Pd2 Ta1 Zn1, (110) surface slab, about 8 Å thick, with Co for the outermost Pd
functional: DFT-HSE06
magnetic moment: 0.35 μB/atom

Cu1 Ir1 Rh3 [P-1, triclinic]
functional: DFT-r2SCAN
average interband contribution to Im(ε) in the 800–2500 nm range: 124

amorphous La39Ti37Si24 oxide
functional: DFT-r2SCAN
remark: a learned potential made the glass
static dielectric constant ε0: 19.749

La0.53Hf0.23Zr0.17Si0.07O1.735 glass
functional: r2SCAN+rVV10
remark: a learned potential made the glass
electronic contribution to the dielectric constant: 4.19
static dielectric constant ε0: 22.6

Sc2(TeO3)3 (scandium tellurite) [P2_1/c, monoclinic]
functional: r2SCAN shifted to the HSE06 gap
photon energy hν at the 1 per micron onset of direct absorption: 4.76 eV
calculated E_onset − Eg: 0.06 eV
photon energy hν at the 10 per micron onset of direct absorption: 5.18 eV
coefficient of direct absorption for 589 nm light: 0.00 per μm
ideal solar cell efficiency η (thickness L = 0.5 μm, direct absorption): 0.0 %

Y2(CN2)3 (yttrium carbodiimide) [C2/m, monoclinic]
functional: DFT-r2SCAN
gravimetric heat capacity at constant volume (298 K): 0.597 J/g·K

Cr5 Ru1 V6 [Immm, orthorhombic]
functional: DFT-r2SCAN
maximum on-site magnetic moment: 1.71 Bohr magnetons
magnetization: 0.19 T
absolute value of the spin polarization at EF: 64 %

(100)-oriented Cd1 O6 Pb1 U1 surface [Cmmm, orthorhombic]
functional: DFT-r2SCAN
valence band maximum below the vacuum level: 6.94 eV

Pt9 Sb2 Zr1 [P4/mmm, tetragonal]
functional: DFT-r2SCAN
D(EF): 0.57 per eV per atom

Cr1 H6 Na2 Rb1 [Pnnm, orthorhombic]
functional: DFT-r2SCAN
magnetic moment: 0.30 μB/atom

(20-21)-oriented Co3 Ga2 La1 surface [P6/mmm, hexagonal], top layer half a layer of Ga, then 2 Co
functional: DFT-r2SCAN
work function: 3.81 eV

TiBr4 [P21/c]
functional: r2SCAN+rVV10
calculated electronic band gap: 2.90 eV

C16H8Cl2N6NiO4 [P-1, triclinic]
functional: r2SCAN+rVV10
E_form: -0.26 eV/atom

Au(111) on Nb2C(01−12) (anti-CdI2 type)
functional: r2SCAN+rVV10
separation work: 3.29 J/m2
work of adhesion (lesser of the work of separation and twice the metal surface energy): 2.45 J/m2
Young's contact angle: 0 degrees
interfacial separation: 1.92 Å

As4 Sn3 [P-43m, cubic]
functional: r2SCAN+rVV10 and r2SCAN
maximum thickness-shear-mode (TSM) coupling coefficient k²: 1.6 %
thin-film piezo coefficient e31f (max.): 0.29 C/m2
highest figure of merit for piezoelectric energy harvesting: 0.56 GPa

Al1 As4 In3 [P-43m, cubic], antisite In on the Al sublattice (In_Al), in the growth that favours it most
functional: r2SCAN+rVV10 with HSE06 band edges
ΔHf (EF = E_VBM + Eg/2): -0.04 eV

Pt1 Y1 Zn2 [Cmcm, orthorhombic]
functional: DFT-r2SCAN
interband imaginary permittivity ε″ at 0.5 eV: 77
interband imaginary permittivity ε″ at 0.75 eV: 46
interband imaginary permittivity ε″ at 1 eV: 36
interband imaginary permittivity ε″ at 1.25 eV: 27
interband imaginary permittivity ε″ at 1.5 eV: 20
interband imaginary permittivity ε″ at 2 eV: 13

CoSi2(111)/Cu3TaSe4(110) interface
functional: r2SCAN+rVV10 with HSE06 band edges
remark: this method failed a lab check: a barrier's change between two metals on one substrate
barrier height ΦBn: 1.06 eV
barrier height ΦBp: 1.34 eV

LaPd5 on InAlP2(110)
functional: r2SCAN with HSE06 band edges
remark: this method failed its lab check
barrier height ΦBn: 1.15 eV
barrier height ΦBp: 1.08 eV

Al2 Fe3 Si3 [P-1, triclinic], 57Fe Mössbauer parameters
functional: DFT-r2SCAN
average isomer shift relative to α-Fe: 0.17 mm/s

B3 beryllium selenide, +3% biaxial strain in the (001) plane
functional: PET-OMat-S (machine-learned potential)
volume: 18.0 Å³/atom

RbFeP2O7 (rubidium iron pyrophosphate) [P2_1/c, monoclinic], (010) surface, top layer half a layer of O, then O, O, O, FePO, P, Rb, O, O, O, O, Rb, P, FePO, O, O, O and 2 O, from the bulk band edges
functional: DFT-HSE06
valence band maximum below the vacuum level: 8.78 eV

Ir1 Ni4 [I4/m, tetragonal]
functional: DFT-r2SCAN
smallest nickel–nickel separation d_min: 2.49 Å
minimum nickel–iridium bond distance d_min: 2.52 Å

La2 Mg1 Ni1 O6 [R-3, rhombohedral], at 300 K
functional: r2SCAN+U
phonon thermal conductivity (κph): 3.0 W m⁻¹ K⁻¹
isotopically pure κph: 3.0 W m⁻¹ K⁻¹
lattice thermal conductivity at a grain size of 100 nm: 2.7 W m⁻¹ K⁻¹
phonon thermal diffusivity: 1.0 mm²/s
volumetric heat capacity at constant volume: 2.83 MJ/(m³ K)
heat-capacity-weighted relative anharmonic linewidth (% of phonon frequency): 2.7